Calculated properties

Task: estimate the r²SCAN+rVV10 shifted to the HSE06 gap result for monoclinic BrGdH₂O₂ (P2₁/m, monoclinic).
Answer: onset of direct absorption at 1 per μm 5.44 eV, theoretical onset above band gap 0.14 eV, onset of direct absorption at 10 per μm 6.52 eV, direct absorption at 589 nm 0.00 per μm and efficiency of an ideal solar cell 0.5 μm thick by direct absorption 0.0 %

Q: What does r²SCAN+U+rVV10 shifted to the HSE06 gap give for trigonal AgCl₆CrCs₂ (P-3m1, trigonal)?
A: The onset of direct absorption at 1 per μm is 3.18 eV, the theoretical onset above band gap is 0.07 eV, the onset of direct absorption at 10 per μm is 4.50 eV, the direct absorption at 589 nm is 0.00 per μm and the efficiency of an ideal solar cell 0.5 μm thick by direct absorption is 1.9 %.

Q: What does r²SCAN shifted to the HSE06 gap give for GaPOSe3 (P1)?
A: The onset of direct absorption at 1 per μm is 3.27 eV, the theoretical onset above band gap is 0.24 eV, the onset of direct absorption at 10 per μm is 3.51 eV, the direct absorption at 589 nm is 0.00 per μm and the efficiency of an ideal solar cell 0.5 μm thick by direct absorption is 2.4 %.

Q: What does r²SCAN+rVV10 shifted to the HSE06 gap give for monoclinic Cl₄Np (C2/m, monoclinic)?
A: The onset of direct absorption at 1 per μm is 2.90 eV, the theoretical onset above band gap is 0.14 eV, the onset of direct absorption at 10 per μm is 4.36 eV, the direct absorption at 589 nm is 0.00 per μm and the efficiency of an ideal solar cell 0.5 μm thick by direct absorption is 5.5 %.

Q: What does r²SCAN+rVV10 shifted to the HSE06 gap give for C9H10ClNO3S (P-1)?
A: The onset of direct absorption at 1 per μm is 4.96 eV, the theoretical onset above band gap is 0.25 eV, the onset of direct absorption at 10 per μm is 5.04 eV, the direct absorption at 589 nm is 0.00 per μm and the efficiency of an ideal solar cell 0.5 μm thick by direct absorption is 0.0 %.